Simulation summary

We ran DFT-r2SCAN on Bi2 Ca1 O4 (No. 160) and found that its mass density is 7.17 g/cc. We ran r2SCAN+rVV10 on Ca3 Sb1 Te1 (No. 156) and found that its mass density is 3.70 g/cc, its cohesive energy Ec is 3.61 eV atom⁻¹ and its density of states at the Fermi level is 0.361 per eV per atom. When Al2 O1 Ti6 (No. 225) is calculated with DFT-r2SCAN, the mass density is 4.40 g/cc, the formation energy with respect to competing phases is 17 meV per atom and the cohesive energy Ec is 5.14 eV atom⁻¹. When MgSiO3 (enstatite, Pbca) is measured, the density is 3.21 g/cm³ (specific gravity). When MgSiO3 (Pmma) is calculated with DFT-r2SCAN, the mass density is 3.01 g/cc, the formation energy with respect to competing phases is 107 meV per atom and the cohesive energy Ec is 5.94 eV atom⁻¹.